DFT results

DFT (r2SCAN) predicts that Sr2PuNbO6 (C2/m) has a hull distance of 13 meV atom⁻¹, a cohesive energy (E_coh) of 6.26 eV/atom, a density ρ of 6.88 g/cc and a spin-orbit-corrected formation energy per atom of -3.226 eV/atom.
r2SCAN+rVV10 predicts that ordered PtTe0.5Se1.5 (#12) has a hull distance of 34 meV atom⁻¹, a cohesive energy (E_coh) of 4.21 eV/atom, a density ρ of 8.62 g/cc and a spin-orbit-corrected formation energy per atom of -0.393 eV/atom.
r2SCAN+rVV10 predicts that C20H22O4 (C2) has a hull distance of 205 meV atom⁻¹, a cohesive energy (E_coh) of 4.89 eV/atom and a density ρ of 1.34 g/cc.
r2SCAN+rVV10 predicts that C15H10Cl3HgN3O (P-1) has a hull distance of 275 meV atom⁻¹, a cohesive energy (E_coh) of 5.01 eV/atom, a density ρ of 2.45 g/cc and a spin-orbit-corrected formation energy per atom of -0.132 eV/atom.